Calculated properties

| Formula | Space group | System | Method | Remark | Result |
|---|---|---|---|---|---|
| CaAuAs | P63/mmc | holes | r²SCAN+SOC | The undoped crystal's own electrons and holes change the coefficient by 10 μV/K or more up to 10²⁰ per cm³ at 300 K, up to 10²⁰ at 600 K and up to 10²⁰ at 900 K, and the second set's often at heavier doping and lower temperature too. Those values hang on the overlap, and on giving electrons and holes the same relaxation time. r2SCAN can close a real gap | Seebeck coefficient at 300 K and a carrier concentration of 1e+18 cm⁻³ 29 μV K⁻¹; Seebeck coefficient at 300 K and a carrier concentration of 1e+19 cm⁻³ 30 μV K⁻¹; Seebeck coefficient at 300 K and a carrier concentration of 1e+20 cm⁻³ 21 μV K⁻¹; Seebeck coefficient at 300 K and a carrier concentration of 1e+21 cm⁻³ 14 μV K⁻¹ |
| ErAgPb | P-62m, No. 189 | holes | r²SCAN+SOC | The undoped crystal's own electrons and holes change the coefficient by 10 μV/K or more up to 10²⁰ per cm³ at 300 K, up to 10²¹ at 600 K and up to 10²¹ at 900 K, and the second set's often at heavier doping and lower temperature too. Those values, of which some even have their sign reversed, hang on the overlap, and on giving electrons and holes the same relaxation time. r2SCAN can close a real gap. In the DFT code and without spin-orbit coupling, HSE06 gives these bands no gap | Seebeck coefficient at 300 K and a carrier concentration of 1e+18 cm⁻³ -13 μV K⁻¹; Seebeck coefficient at 300 K and a carrier concentration of 1e+19 cm⁻³ -13 μV K⁻¹; Seebeck coefficient at 300 K and a carrier concentration of 1e+20 cm⁻³ -11 μV K⁻¹; Seebeck coefficient at 300 K and a carrier concentration of 1e+21 cm⁻³ 28 μV K⁻¹ |
| Cu2ZrTeSeS | C2/m, No. 12 | holes | r²SCAN+SOC | The undoped crystal's own electrons and holes change the coefficient by 10 μV/K or more up to 10¹⁹ per cm³ at 600 K and up to 10¹⁹ at 900 K, and the second set's often at heavier doping and lower temperature too. Those values hang on the gap, and on giving electrons and holes the same relaxation time. r2SCAN usually makes a gap too narrow. HSE06 gives these bands a gap of 0.70 eV | Seebeck coefficient at 300 K and a carrier concentration of 1e+18 cm⁻³ 422 μV K⁻¹; Seebeck coefficient at 300 K and a carrier concentration of 1e+19 cm⁻³ 233 μV K⁻¹; Seebeck coefficient at 300 K and a carrier concentration of 1e+20 cm⁻³ 69 μV K⁻¹ |
| CaSn5Se6 | C2/m | holes | r²SCAN+SOC | The undoped crystal's own electrons and holes change the coefficient by 10 μV/K or more up to 10¹⁹ per cm³ at 600 K and up to 10¹⁹ at 900 K, and the second set's often at heavier doping and lower temperature too. Those values hang on the gap, and on giving electrons and holes the same relaxation time. r2SCAN usually makes a gap too narrow. HSE06 gives these bands a gap of 0.35 eV | Seebeck coefficient at 300 K and a carrier concentration of 1e+18 cm⁻³ 300 μV K⁻¹; Seebeck coefficient at 300 K and a carrier concentration of 1e+19 cm⁻³ 170 μV K⁻¹; Seebeck coefficient at 300 K and a carrier concentration of 1e+20 cm⁻³ 89 μV K⁻¹; Seebeck coefficient at 300 K and a carrier concentration of 1e+21 cm⁻³ 33 μV K⁻¹ |
| Ga4AsP3 | P-43m, No. 215 | free carriers (electrons) | HSE06+SOC | - | Seebeck coefficient at 300 K and a carrier concentration of 1e+18 cm⁻³ -348 μV K⁻¹; Seebeck coefficient at 300 K and a carrier concentration of 1e+19 cm⁻³ -167 μV K⁻¹; Seebeck coefficient at 300 K and a carrier concentration of 1e+20 cm⁻³ -68 μV K⁻¹; Seebeck coefficient at 300 K and a carrier concentration of 1e+21 cm⁻³ -60 μV K⁻¹ |
| LiSrN | P42/mmc | electrons | HSE06+SOC | - | Seebeck coefficient at 300 K and a carrier concentration of 1e+18 cm⁻³ -327 μV K⁻¹; Seebeck coefficient at 300 K and a carrier concentration of 1e+19 cm⁻³ -147 μV K⁻¹; Seebeck coefficient at 300 K and a carrier concentration of 1e+20 cm⁻³ -40 μV K⁻¹ |
| MgCd7O8 | P3m1, No. 156 | holes | r²SCAN+SOC | The undoped crystal's own electrons and holes change the coefficient by 10 μV/K or more up to 10¹⁹ per cm³ at 600 K and up to 10²⁰ at 900 K, and the second set's often at heavier doping and lower temperature too. Those values, of which some even have their sign reversed, hang on the gap, and on giving electrons and holes the same relaxation time. r2SCAN usually makes a gap too narrow. HSE06 gives these bands a gap of 1.45 eV | Seebeck coefficient at 300 K and a carrier concentration of 1e+18 cm⁻³ 635 μV K⁻¹; Seebeck coefficient at 300 K and a carrier concentration of 1e+19 cm⁻³ 439 μV K⁻¹; Seebeck coefficient at 300 K and a carrier concentration of 1e+20 cm⁻³ 253 μV K⁻¹; Seebeck coefficient at 300 K and a carrier concentration of 1e+21 cm⁻³ 98 μV K⁻¹ |
| BaSr5S6 | C2/m, No. 12 | free carriers (electrons) | HSE06+SOC | - | Seebeck coefficient at 300 K and a carrier concentration of 1e+18 cm⁻³ -495 μV K⁻¹; Seebeck coefficient at 300 K and a carrier concentration of 1e+19 cm⁻³ -299 μV K⁻¹; Seebeck coefficient at 300 K and a carrier concentration of 1e+20 cm⁻³ -125 μV K⁻¹; Seebeck coefficient at 300 K and a carrier concentration of 1e+21 cm⁻³ -28 μV K⁻¹ |
| Ca4BiAsO | I4mm, No. 107 | holes | r²SCAN+SOC | - | Seebeck coefficient at 300 K and a carrier concentration of 1e+18 cm⁻³ 387 μV K⁻¹; Seebeck coefficient at 300 K and a carrier concentration of 1e+19 cm⁻³ 201 μV K⁻¹; Seebeck coefficient at 300 K and a carrier concentration of 1e+20 cm⁻³ 73 μV K⁻¹; Seebeck coefficient at 300 K and a carrier concentration of 1e+21 cm⁻³ 29 μV K⁻¹ |
| TbS2 | P21/c, No. 14 | holes | r²SCAN+SOC | The undoped crystal's own electrons and holes change the coefficient by 10 μV/K or more up to 10¹⁸ per cm³ at 600 K and up to 10¹⁹ at 900 K, and the second set's often at heavier doping and lower temperature too. Those values hang on the gap, and on giving electrons and holes the same relaxation time. r2SCAN usually makes a gap too narrow. In the DFT code and without spin-orbit coupling, HSE06 gives these bands a gap of 1.06 eV | Seebeck coefficient at 300 K and a carrier concentration of 1e+18 cm⁻³ 579 μV K⁻¹; Seebeck coefficient at 300 K and a carrier concentration of 1e+19 cm⁻³ 381 μV K⁻¹; Seebeck coefficient at 300 K and a carrier concentration of 1e+20 cm⁻³ 188 μV K⁻¹; Seebeck coefficient at 300 K and a carrier concentration of 1e+21 cm⁻³ 32 μV K⁻¹ |
| Ba3TeS2 | P-3m1, No. 164 | holes | r²SCAN+SOC | - | Seebeck coefficient at 300 K and a carrier concentration of 1e+18 cm⁻³ 481 μV K⁻¹; Seebeck coefficient at 300 K and a carrier concentration of 1e+19 cm⁻³ 288 μV K⁻¹; Seebeck coefficient at 300 K and a carrier concentration of 1e+20 cm⁻³ 121 μV K⁻¹; Seebeck coefficient at 300 K and a carrier concentration of 1e+21 cm⁻³ 30 μV K⁻¹ |
| Ba2ZnN2 | I4/mmm, No. 139 | free carriers (electrons) | HSE06+SOC | - | Seebeck coefficient at 300 K and a carrier concentration of 1e+18 cm⁻³ -518 μV K⁻¹; Seebeck coefficient at 300 K and a carrier concentration of 1e+19 cm⁻³ -321 μV K⁻¹; Seebeck coefficient at 300 K and a carrier concentration of 1e+20 cm⁻³ -140 μV K⁻¹; Seebeck coefficient at 300 K and a carrier concentration of 1e+21 cm⁻³ -36 μV K⁻¹ |
| Rb6Si2O7 | P21/c, No. 14 | free carriers (electrons) | HSE06+SOC | - | Seebeck coefficient at 300 K and a carrier concentration of 1e+18 cm⁻³ -384 μV K⁻¹; Seebeck coefficient at 300 K and a carrier concentration of 1e+19 cm⁻³ -196 μV K⁻¹; Seebeck coefficient at 300 K and a carrier concentration of 1e+20 cm⁻³ -59 μV K⁻¹ |
| Li3TbBi2 | P-3m1, No. 164 | free carriers (electrons) | r²SCAN+SOC | The undoped crystal's own electrons and holes change the coefficient by 10 μV/K or more up to 10²¹ per cm³ at 300 K, up to 10²¹ at 600 K and up to 10²¹ at 900 K, and the second set's often at heavier doping and lower temperature too. Those values hang on the overlap, and on giving electrons and holes the same relaxation time. r2SCAN can close a real gap. In the DFT code and without spin-orbit coupling, HSE06 gives these bands a gap of 0.02 eV | Seebeck coefficient at 300 K and a carrier concentration of 1e+18 cm⁻³ -17 μV K⁻¹; Seebeck coefficient at 300 K and a carrier concentration of 1e+19 cm⁻³ -17 μV K⁻¹; Seebeck coefficient at 300 K and a carrier concentration of 1e+20 cm⁻³ -22 μV K⁻¹; Seebeck coefficient at 300 K and a carrier concentration of 1e+21 cm⁻³ -40 μV K⁻¹ |
| BaTaF7 | P21/m, No. 11 | holes | HSE06+SOC | The holes are so heavy that they may hop rather than move in bands, which the calculation assumes | Seebeck coefficient at 300 K and a carrier concentration of 1e+18 cm⁻³ 774 μV K⁻¹; Seebeck coefficient at 300 K and a carrier concentration of 1e+19 cm⁻³ 576 μV K⁻¹; Seebeck coefficient at 300 K and a carrier concentration of 1e+20 cm⁻³ 380 μV K⁻¹; Seebeck coefficient at 300 K and a carrier concentration of 1e+21 cm⁻³ 195 μV K⁻¹ |
| SrScSi4N7 | P63mc, No. 186 | holes | HSE06+SOC | - | Seebeck coefficient at 300 K and a carrier concentration of 1e+18 cm⁻³ 694 μV K⁻¹; Seebeck coefficient at 300 K and a carrier concentration of 1e+19 cm⁻³ 496 μV K⁻¹; Seebeck coefficient at 300 K and a carrier concentration of 1e+20 cm⁻³ 299 μV K⁻¹; Seebeck coefficient at 300 K and a carrier concentration of 1e+21 cm⁻³ 108 μV K⁻¹ |
| Ca3Ta4O12F2 | R-3m, No. 166 | free carriers (electrons) | HSE06+SOC | - | Seebeck coefficient at 300 K and a carrier concentration of 1e+18 cm⁻³ -512 μV K⁻¹; Seebeck coefficient at 300 K and a carrier concentration of 1e+19 cm⁻³ -321 μV K⁻¹; Seebeck coefficient at 300 K and a carrier concentration of 1e+20 cm⁻³ -170 μV K⁻¹; Seebeck coefficient at 300 K and a carrier concentration of 1e+21 cm⁻³ -70 μV K⁻¹ |
| SrSn3Se4 | Pm | electrons | r²SCAN+SOC | The undoped crystal's own electrons and holes change the coefficient by 10 μV/K or more up to 10¹⁸ per cm³ at 900 K, and the second set's often at heavier doping and lower temperature too. Those values hang on the gap, and on giving electrons and holes the same relaxation time. r2SCAN usually makes a gap too narrow. HSE06 gives these bands a gap of 0.83 eV | Seebeck coefficient at 300 K and a carrier concentration of 1e+18 cm⁻³ -423 μV K⁻¹; Seebeck coefficient at 300 K and a carrier concentration of 1e+19 cm⁻³ -250 μV K⁻¹; Seebeck coefficient at 300 K and a carrier concentration of 1e+20 cm⁻³ -112 μV K⁻¹; Seebeck coefficient at 300 K and a carrier concentration of 1e+21 cm⁻³ -30 μV K⁻¹ |
| Ba2Y2O5 | P4/mmm | holes | HSE06+SOC | - | Seebeck coefficient at 300 K and a carrier concentration of 1e+18 cm⁻³ 584 μV K⁻¹; Seebeck coefficient at 300 K and a carrier concentration of 1e+19 cm⁻³ 386 μV K⁻¹; Seebeck coefficient at 300 K and a carrier concentration of 1e+20 cm⁻³ 190 μV K⁻¹; Seebeck coefficient at 300 K and a carrier concentration of 1e+21 cm⁻³ 77 μV K⁻¹ |
| In2GeSe4 | C2/m | holes | r²SCAN+SOC | The undoped crystal's own electrons and holes change the coefficient by 10 μV/K or more up to 10¹⁹ per cm³ at 600 K and up to 10²⁰ at 900 K, and the second set's often at heavier doping and lower temperature too. Those values, of which some even have their sign reversed, hang on the gap, and on giving electrons and holes the same relaxation time. r2SCAN usually makes a gap too narrow. HSE06 gives these bands a gap of 0.56 eV | Seebeck coefficient at 300 K and a carrier concentration of 1e+18 cm⁻³ 486 μV K⁻¹; Seebeck coefficient at 300 K and a carrier concentration of 1e+19 cm⁻³ 299 μV K⁻¹; Seebeck coefficient at 300 K and a carrier concentration of 1e+20 cm⁻³ 129 μV K⁻¹; Seebeck coefficient at 300 K and a carrier concentration of 1e+21 cm⁻³ 43 μV K⁻¹ |
| C8H10K4O13 | C2, No. 5 | holes | r²SCAN+SOC | The holes are so heavy that they may hop rather than move in bands, which the calculation assumes | Seebeck coefficient at 300 K and a carrier concentration of 1e+18 cm⁻³ 711 μV K⁻¹; Seebeck coefficient at 300 K and a carrier concentration of 1e+19 cm⁻³ 512 μV K⁻¹; Seebeck coefficient at 300 K and a carrier concentration of 1e+20 cm⁻³ 314 μV K⁻¹; Seebeck coefficient at 300 K and a carrier concentration of 1e+21 cm⁻³ 117 μV K⁻¹ |
| Al3O3N | Pnma, No. 62 | holes | HSE06+SOC | - | Seebeck coefficient at 300 K and a carrier concentration of 1e+18 cm⁻³ 618 μV K⁻¹; Seebeck coefficient at 300 K and a carrier concentration of 1e+19 cm⁻³ 421 μV K⁻¹; Seebeck coefficient at 300 K and a carrier concentration of 1e+20 cm⁻³ 229 μV K⁻¹; Seebeck coefficient at 300 K and a carrier concentration of 1e+21 cm⁻³ 81 μV K⁻¹ |
| beta-SrCN2 | R-3m | holes | HSE06+SOC | - | Seebeck coefficient at 300 K and a carrier concentration of 1e+18 cm⁻³ 588 μV K⁻¹; Seebeck coefficient at 300 K and a carrier concentration of 1e+19 cm⁻³ 391 μV K⁻¹; Seebeck coefficient at 300 K and a carrier concentration of 1e+20 cm⁻³ 208 μV K⁻¹; Seebeck coefficient at 300 K and a carrier concentration of 1e+21 cm⁻³ 75 μV K⁻¹ |
| YBiTeO6 | P-31c, No. 163 | holes | HSE06+SOC | - | Seebeck coefficient at 300 K and a carrier concentration of 1e+18 cm⁻³ 418 μV K⁻¹; Seebeck coefficient at 300 K and a carrier concentration of 1e+19 cm⁻³ 226 μV K⁻¹; Seebeck coefficient at 300 K and a carrier concentration of 1e+20 cm⁻³ 77 μV K⁻¹; Seebeck coefficient at 300 K and a carrier concentration of 1e+21 cm⁻³ 44 μV K⁻¹ |
| CaBe2P2 | P-3m1, No. 164 | free carriers (electrons) | HSE06+SOC | - | Seebeck coefficient at 300 K and a carrier concentration of 1e+18 cm⁻³ -604 μV K⁻¹; Seebeck coefficient at 300 K and a carrier concentration of 1e+19 cm⁻³ -406 μV K⁻¹; Seebeck coefficient at 300 K and a carrier concentration of 1e+20 cm⁻³ -212 μV K⁻¹; Seebeck coefficient at 300 K and a carrier concentration of 1e+21 cm⁻³ -55 μV K⁻¹ |
| SiAsSe | Pnna | holes | r²SCAN+SOC | - | Seebeck coefficient at 300 K and a carrier concentration of 1e+18 cm⁻³ 654 μV K⁻¹; Seebeck coefficient at 300 K and a carrier concentration of 1e+19 cm⁻³ 456 μV K⁻¹; Seebeck coefficient at 300 K and a carrier concentration of 1e+20 cm⁻³ 262 μV K⁻¹; Seebeck coefficient at 300 K and a carrier concentration of 1e+21 cm⁻³ 92 μV K⁻¹ |
| Rb2Sn2O3 | R-3m | electrons | HSE06+SOC | - | Seebeck coefficient at 300 K and a carrier concentration of 1e+18 cm⁻³ -367 μV K⁻¹; Seebeck coefficient at 300 K and a carrier concentration of 1e+19 cm⁻³ -185 μV K⁻¹; Seebeck coefficient at 300 K and a carrier concentration of 1e+20 cm⁻³ -78 μV K⁻¹; Seebeck coefficient at 300 K and a carrier concentration of 1e+21 cm⁻³ -27 μV K⁻¹ |
| Zn2Ti3O8 | C2/m, No. 12 | holes | HSE06+SOC | - | Seebeck coefficient at 300 K and a carrier concentration of 1e+18 cm⁻³ 673 μV K⁻¹; Seebeck coefficient at 300 K and a carrier concentration of 1e+19 cm⁻³ 475 μV K⁻¹; Seebeck coefficient at 300 K and a carrier concentration of 1e+20 cm⁻³ 284 μV K⁻¹; Seebeck coefficient at 300 K and a carrier concentration of 1e+21 cm⁻³ 129 μV K⁻¹ |
| ZnAlSbTe | R3m, No. 160 | holes | HSE06+SOC | - | Seebeck coefficient at 300 K and a carrier concentration of 1e+18 cm⁻³ 392 μV K⁻¹; Seebeck coefficient at 300 K and a carrier concentration of 1e+19 cm⁻³ 216 μV K⁻¹; Seebeck coefficient at 300 K and a carrier concentration of 1e+20 cm⁻³ 91 μV K⁻¹; Seebeck coefficient at 300 K and a carrier concentration of 1e+21 cm⁻³ 27 μV K⁻¹ |
| Sr3Al3Ge2SbO14 | P321, No. 150 | holes | HSE06+SOC | The holes are so heavy that they may hop rather than move in bands, which the calculation assumes | Seebeck coefficient at 300 K and a carrier concentration of 1e+18 cm⁻³ 748 μV K⁻¹; Seebeck coefficient at 300 K and a carrier concentration of 1e+19 cm⁻³ 550 μV K⁻¹; Seebeck coefficient at 300 K and a carrier concentration of 1e+20 cm⁻³ 354 μV K⁻¹; Seebeck coefficient at 300 K and a carrier concentration of 1e+21 cm⁻³ 166 μV K⁻¹ |
| Pt2SeS3 | C2/m, No. 12 | free carriers (electrons) | HSE06+SOC | - | Seebeck coefficient at 300 K and a carrier concentration of 1e+18 cm⁻³ -562 μV K⁻¹; Seebeck coefficient at 300 K and a carrier concentration of 1e+19 cm⁻³ -365 μV K⁻¹; Seebeck coefficient at 300 K and a carrier concentration of 1e+20 cm⁻³ -181 μV K⁻¹; Seebeck coefficient at 300 K and a carrier concentration of 1e+21 cm⁻³ -65 μV K⁻¹ |
| SnICl | Pnma, No. 62 | free carriers (electrons) | HSE06+SOC | - | Seebeck coefficient at 300 K and a carrier concentration of 1e+18 cm⁻³ -519 μV K⁻¹; Seebeck coefficient at 300 K and a carrier concentration of 1e+19 cm⁻³ -321 μV K⁻¹; Seebeck coefficient at 300 K and a carrier concentration of 1e+20 cm⁻³ -137 μV K⁻¹; Seebeck coefficient at 300 K and a carrier concentration of 1e+21 cm⁻³ -45 μV K⁻¹ |